{"compound": "MoCuAl2", "space_group": "P4/mmm", "method": "LDA", "volume of the unit cell [Å³]": 53.83, "number of formula units Z": 1, "volume per atom [Å³]": 13.46}
{"compound": "TaWMo4RuIr", "space_group": "Pmm2", "method": "LDA", "cell volume [Å³]": 121.1, "number of atoms in the cell": 8}
{"compound": "karrooite (MgTi2O5)", "space_group": "Cmcm", "method": "PBEsol", "volume of the conventional unit cell (32 atoms) [Å³]": 361.9}
{"compound": "face-centered cubic Zn", "method": "LDA", "volume of the conventional unit cell [Å³]": 52.89, "number of atoms in the cell": 4, "volume per atom [Å³]": 13.22}